Computed values

PET-OMAD-S+D3(BJ) (machine-learned potential) run on ZrTeS4 (P2/m) (remark: without LO-TO splitting) finished: highest-frequency Γ mode without LO–TO splitting = 321 1/cm
r2SCAN with HSE06 band edges run on CaSi2O5 (P-1), Al-on-Si substitution (AlSi), at (0, 0, 0), Wyckoff 1a (remark: further charges may be stable) finished: N_unpaired (q = 0) = 1, N_unpaired (q = -1) = 0.00
r²SCAN run on La2NiPt3Si4 (P-4m2) finished: electrical resistivity along the a axis at 300 K = 38 μΩ cm, ρc(300 K) = 140 μΩ cm
r²SCAN run on Ag9GaAl2 (P4/mmm) finished: heat of formation = 0.00 eV atom⁻¹